Computed values

LDA predicts that Pb6SeSTe4 (space group C2/m) (remark: doubtful) has an electron band mass of 0.11 mₑ. r2SCAN+U+rVV10 shifted to the HSE06 gap gives VK2Br5 (space group C2) a long-wavelength refractive index of 1.72, a high-frequency dielectric constant ε∞ of 2.97, a refractive index n (λ = 589 nm) of 1.77, a Δn (long-wavelength limit) of 0.033, a Δn at 589 nm of 0.043 and a reciprocal dispersive power of 20. r2SCAN predicts that Ru6Gd4O19 (space group I23) has an O 2p orbital occupancy per atom of 4.8 and an O 2p-band center vs. EF (occupied states) of -4.06 eV. r2SCAN gives Al8Y (space group I4/mmm) a calculated band gap Eg of 0.0 eV. r2SCAN predicts that C12H10CuN12 (space group P-1) has a net spin moment of 0.0 Bohr magnetons per atom. PET-OMat-S (machine-learned potential) gives Ni3Al5 (space group C2/m) (-1.5% biaxial strain in the (001) plane) an E(ε) − E(0) of 2.775 meV per atom and a mean in-plane normal stress in the tension-positive convention of -2.221 GPa. r2SCAN+U predicts that Pu2CsF8 (space group C2/m) has a mean Bader basin volume V_Bader of Cs of 32.0 Å3, a mean Bader basin volume V_Bader of Pu of 16.2 Å3 and a mean Bader basin volume V_Bader of F of 14.6 Å3. HSE06 gives substitutional aluminum on the magnesium site in Ga2MgO4 (space group P4_122) (remark: further charges may be stable) a (1+/0) donor level above the valence band of 4.71 eV and a (1+/0) donor level below the conduction band of 0.04 eV.